DFT-HSE06 predicts that NiCrO(PO4) in C2/c has a high-frequency dielectric constant ε_∞ of 3.66, an optical index n of 1.91, a refractive index anisotropy (Δn) of 0.081, a reflectance in the transparent region below the gap of 0.098 and an electronic polarizability volume of 9.59 Å³ per formula unit. r²SCAN+U predicts that CrSnIrO6 in P42nm (at 600 K) has an upper cut-off frequency enclosing 50% of the integrated spectral thermal conductivity κ(ω) for 100 nm grains of 101 1/cm and an upper cut-off frequency enclosing 90% of the integrated spectral thermal conductivity κ(ω) for 100 nm grains of 220 1/cm. GLLB-SC gives AlGa3P2Sb2 in C2 (-1% biaxial strain in the (100) plane) a calculated E_g^dir of 1.813 eV. DFT-r2SCAN gives Ni-N-Si glass (28 at.% N and 21 at.% Si, balance Ni) (remark: a learned potential made the glass; the alloy has partly unmixed; this method failed its lab check) a total thermal conductivity (T = 600 K) of 5.92 W/(m K). DFT-PBEsol predicts that CsHgBiF6 in P312 has a Hill shear modulus of 6.47 GPa, a VRH Young's modulus of 17.59 GPa, a C11 of 41.60 GPa, a C12 of 30.43 GPa and a C13 of 14.52 GPa. r²SCAN+rVV10 with HSE06 band edges predicts that a missing Cd atom in AgCdInS3 in Cm (in the growth that favours it most) has a defect formation energy at mid-gap of 1.64 eV. r²SCAN+rVV10 gives Rb3Ce2PaTe6 in C2/m a density of states at the Fermi energy including spin-orbit interaction of 0.73 per eV per atom. DFT-r2SCAN gives CrRu3 in Pmm2 a magnetic moment of 0.0 μ_B/atom.